[r2SCAN+U] NiAlBO4 (Pnma): magnetic moment per formula unit = 0.00 μB